Calculated properties

Task: estimate the r²SCAN result for NdPdAs (P6_3/mmc).
Answer: absorptive part of the interband relative permittivity at 0.5 eV 8.1, absorptive part of the interband relative permittivity at 0.75 eV 2.7, absorptive part of the interband relative permittivity at 1 eV 2.4, absorptive part of the interband relative permittivity at 1.25 eV 10, absorptive part of the interband relative permittivity at 1.5 eV 31 and absorptive part of the interband relative permittivity at 2 eV 21